DFT results

When barium sulfite (Pm) is calculated with r2SCAN, the highest polar longitudinal frequency is 992 cm-1.

When Au2BaS4Sn (C222_1) is calculated with r2SCAN and r2SCAN+rVV10, the highest polar longitudinal frequency is 353 cm-1.